Simulation summary

compound; symmetry; case; method; result
C4Te6; P21/c; under an applied pressure of 8 GPa; SCAN+rVV10; volume 21 Å^3/atom
KCu4As2; R-3m; -; DFT-r2SCAN; "Bader volume averaged over K sites 21.5 Å3; Bader volume averaged over Cu sites 13.0 Å3; Bader volume averaged over As sites 25.7 Å3"
Mg4Rh2Ag; R-3m; -; DFT-r2SCAN; "imaginary part of the interband dielectric function at 0.5 eV 61; imaginary part of the interband dielectric function at 0.75 eV 65; imaginary part of the interband dielectric function at 1 eV 31; imaginary part of the interband dielectric function at 1.25 eV 27; imaginary part of the interband dielectric function at 1.5 eV 23; imaginary part of the interband dielectric function at 2 eV 14"
LaTiPd6; P4/mmm; -; DFT-r2SCAN; g(E_F) 0.25 per eV per atom
zinc tin diarsenide (ZnSnAs2); R3m; hole-type charge carriers; HSE06 with spin–orbit coupling; "Seebeck coefficient (1e+18 cm⁻³ doping, 600 K) -28 μV/K; Seebeck coefficient (1e+19 cm⁻³ doping, 600 K) 121 μV/K; Seebeck coefficient (1e+20 cm⁻³ doping, 600 K) 146 μV/K; Seebeck coefficient (1e+21 cm⁻³ doping, 600 K) 50 μV/K"
Sc2WO6; P2/c; -; r2SCAN+U; "G 78 GPa; Young's modulus (Y) 205 GPa"
orthorhombic Ag2GeS3(110) on monoclinic TaON(11-1); -; -; r2SCAN+rVV10; "ideal work of separation 0.994 J/m²; d_min (film–substrate) 1.81 Å; interface dipole (ID) 0.0557 eV"
Ta2CoB2; Immm; -; PBEsol+DMFT at 600 K with a fixed double counting, paramagnetic; "PM-state E_gap (DMFT) 0.0 eV; DMFT quasiparticle mass enhancement m*/m_b 1.19; DMFT Sommerfeld coefficient C_el/T per formula unit 7.7 mJ/(mol K²); highest DMFT-calculated instantaneous local moment along the quantization axis 1.47 Bohr magnetons; largest screened local moment along one axis from paramagnetic DMFT 0.16 Bohr magnetons"